r2SCAN with HSE06 band edges gives an As substitutional on Sb in DyPtSb (F-43m, cubic) (optimal growth conditions for forming the defect) a formation energy with Fermi level in mid gap of 0.40 eV.
DFT (r2SCAN) gives RbGe3TaO9 (P-6c2, hexagonal) an electrons per atom (filled shells, Rb 4p) of 6.0, a band centre from the valence band top (filled shells, Rb 4p) of -8.04 eV, an electrons per atom (filled shells, Ge 4s) of 0.5, a band centre from the valence band top (filled shells, Ge 4s) of -7.36 eV, an electrons per atom (filled shells, Ge 4p) of 0.9 and a band centre from the valence band top (filled shells, Ge 4p) of -4.05 eV.